Computed values

Formula & Space group & Method & Remark & Bulk over shear modulus & Longitudinal sound speed [km/s] & Transverse sound speed [km/s] & Mean sound speed [km/s] & Debye temperature [K] & Minimum lattice thermal conductivity [W/(m K)] \\
\hline
telluronevskite (Bi$_3$Se$_2$Te) & - & r²SCAN+rVV10 & metallic, and in good metals electrons carry most of the heat & 1.77 & 2.73 & 1.55 & 1.72 & 162 & 0.32 \\
Al$_3$Hf$_3$Ni$_2$Rh & P$\bar{6}$2m & r2SCAN & metallic, and in good metals electrons carry most of the heat & 2.51 & 5.04 & 2.57 & 2.88 & 340 & 0.89 \\
Fe$_9$Sc$_2$Zr & R$\bar{3}$m & r2SCAN & metallic, and in good metals electrons carry most of the heat & 1.75 & 5.89 & 3.36 & 3.73 & 459 & 1.2 \\
Ag6MoF12 & R-3 & r2SCAN & metallic, and in good metals electrons carry most of the heat & 9.26 & 2.94 & 0.90 & 1.03 & 123 & 0.42 \\
AuGa$_4$PdSc$_2$ & Amm2 & r2SCAN & metallic, and in good metals electrons carry most of the heat & 1.95 & 4.90 & 2.70 & 3.01 & 348 & 0.86 \\
Ca$_3$La$_2$Pt$_2$ & C2/m & r2SCAN & metallic, and in good metals electrons carry most of the heat & 2.46 & 2.85 & 1.46 & 1.64 & 155 & 0.33 \\
AuPd$_4$Sn & C2/m & r2SCAN & metallic, and in good metals electrons carry most of the heat & 3.99 & 4.16 & 1.80 & 2.04 & 240 & 0.68 \\
tetragonal InAu₂CaBa & #119 & r2SCAN & metallic, and in good metals electrons carry most of the heat & 3.17 & 2.93 & 1.38 & 1.55 & 152 & 0.34 \\
kappa-phase Hf$_9$Mo$_4$Ni & - & r2SCAN & metallic, and in good metals electrons carry most of the heat & 2.71 & 4.23 & 2.10 & 2.36 & 260 & 0.65 \\
ordered Ge$_{0.25}$Si$_{0.75}$O$_2$ & P3$_2$21 & r2SCAN & - & 1.05 & 5.53 & 3.58 & 3.93 & 500 & 1.3 \\
ordered Hf$_{0.5}$Ti$_{0.5}$CoSb & Pm & r2SCAN & - & 1.75 & 5.38 & 3.07 & 3.41 & 391 & 0.95 \\
RuPt & R-3m & r2SCAN & metallic, and in good metals electrons carry most of the heat & 2.28 & 5.21 & 2.74 & 3.06 & 375 & 1.0 \\
C$_5$H$_4$BrCl$_2$CuN & C2/c & r²SCAN+rVV10 & - & 3.73 & 2.82 & 1.25 & 1.41 & 172 & 0.49 \\
BaN$_4$TiY$_2$ & Cmcm & r2SCAN & - & 1.82 & 6.46 & 3.63 & 4.04 & 478 & 1.2 \\
BaO$_9$V$_7$ & P4/mmm & r²SCAN+U & metallic, and in good metals electrons carry most of the heat & 1.52 & 7.50 & 4.44 & 4.92 & 653 & 1.8 \\
C$_{12}$H$_8$N$_2$O$_4$Zn & Fdd2 & r²SCAN+rVV10 & - & 2.07 & 3.80 & 2.06 & 2.30 & 316 & 0.94 \\
RhRu$_2$Zr$_4$ & R$\bar{3}$m & r2SCAN & metallic, and in good metals electrons carry most of the heat & 3.00 & 5.19 & 2.49 & 2.80 & 311 & 0.79 \\
CuO$_{12}$P$_2$Rb$_2$V$_2$ & P2$_1$/c & r2SCAN & - & 1.68 & 4.49 & 2.58 & 2.87 & 353 & 0.92 \\
Bi$_2$O$_{13}$P$_4$ & C2/c & r2SCAN & - & 1.43 & 4.59 & 2.76 & 3.05 & 378 & 0.97 \\
AsCrRu & Pnma & r2SCAN & - & 1.88 & 5.65 & 3.15 & 3.51 & 425 & 1.1 \\
Ba$_3$Fe$_2$O$_9$Zr & P$\bar{3}$m1 & r²SCAN+U & metallic, and in good metals electrons carry most of the heat & 1.66 & 6.50 & 3.76 & 4.17 & 526 & 1.4 \\
NbVB4 & P6/mmm & r2SCAN & metallic, and in good metals electrons carry most of the heat & 1.26 & 9.98 & 6.20 & 6.83 & 997 & 3.0 \\
F$_6$GeZn & Fm$\bar{3}$m & r2SCAN & - & 2.54 & 6.33 & 3.22 & 3.60 & 448 & 1.2 \\
Fe2TeS3 & Pm & r2SCAN & metallic, and in good metals electrons carry most of the heat & 1.66 & 4.66 & 2.69 & 2.99 & 333 & 0.78 \\